Compound, Space group, Case, Theory, "Energy of CO on one atom less that at its best other site, in the RPA [eV]"
trigonal Rh3Cu2Sb, "P-3m1, No. 164", (11-20) face, the study of adsorption in the RPA (on RPBE's orbitals and structures), 0.04
tetragonal ThRuSi3, "I4mm, No. 107", "(1 1 2) face, sites: 2", the study of adsorption in the RPA (on RPBE's orbitals and structures), 0.03